a search for surface states (r2SCAN) predicts that MgCd2ZnSe4 (I-4) (remark: may differ on a face or cut of like energy) has a surface band gap (semilocal DFT) of 1.71 eV.